DFT results

crystal & symmetry & case & theory & lowest frequency by r2SCAN with dispersion forces among the optical phonons at the zone's centre and the waves that double the cell [cm⁻¹] \\
\hline
K3NaBaSb2 & R3m & element: Ba & r2SCAN+rVV10 & 14 \\
RbKPdP2 & Cmcm & element: Rb & r2SCAN+rVV10 & 41 \\